First-principles data

compound, space group, case, theory, result
LaFClI, R3m, ε_biax = -1.5% in the (0001) plane, PET-MAD-S 1.6+D3(BJ) (machine-learned potential), lowest zone-centre optic mode frequency (negative when imaginary) 78.17 1/cm
Ga2Ir2Ca, I4/mmm, -, DFT (r2SCAN), spectral reflectance R(λ) at 450 nm 57 %; spectral reflectance R(λ) at 550 nm 60 %; spectral reflectance R(λ) at 633 nm 60 %; spectral reflectance R(λ) at 650 nm 59 %
NiCo(TeO3)2, C2, -, r²SCAN+U, mean atomic spin moment of nickel including its induced spin density 2 μB; mean atomic spin moment of cobalt including its induced spin density 3 μB
Ba4NaB10O18ClF2, P21/c, -, DFT (r2SCAN), bulk modulus 79 GPa
AgRbBrF, P-6m2, -, r²SCAN+rVV10, electron effective mass in the ab plane 0.29 mₑ; electron effective mass along [001] 0.40 mₑ
AuK5PoO2, P4/mmm, -, r²SCAN+rVV10, distance to the convex hull 0.0 meV/atom; cohesive energy 3.01 eV/atom; volumetric mass density 3.94 g/cm3; DFT+SOC formation energy -1.141 eV/atom
BaMg2Ga6, Immm, -, DFT (r2SCAN), a 4.334 angstrom; lattice parameter b 7.632 angstrom; c-axis lattice parameter 11.97 angstrom; volumetric mass density 5.066 g/cm3; mean nearest-neighbor separation 2.651 angstrom; shortest interatomic contact 2.497 angstrom
Cs2MnCl4, C2/m, "Bi substituting for Mn, 1 in 4", DFT (PBEsol), total magnetization of the cell 4.001 μB; largest single-site spin moment (m_max) 4.361 μB
Cr2Rb5S6, C2/c, -, r²SCAN+rVV10, depth of the other spin channel's band edge below the valence band maximum 1.44 eV; energy separation between the spin-up and spin-down conduction band minima 0.83 eV
IrRhMnW, Pmmm, -, DFT (r2SCAN), W 5d PDOS at E_F (states/eV/W atom) 0.66; Mn 3d PDOS at E_F (states/eV/Mn atom) 0.98; Rh 4d PDOS at E_F (states/eV/Rh atom) 0.78; Ir 5d PDOS at E_F (states/eV/Ir atom) 0.67
ordered Ge0.1Sn0.9, R3m, ε_biax = +1.5% in the (0001) plane, hybrid DFT (HSE06), DOS near E_F (about ±0.2 eV) 0.043 states/eV per atom; strain-induced change in total energy 4.721 meV/atom; mean in-plane stress σ_∥ (positive = tensile) 1.451 GPa
MoNbAs2, Imm2, 1/1 superlattice, DFT (r2SCAN), average bond length from Mo to its 6 closest atoms 2.575 angstrom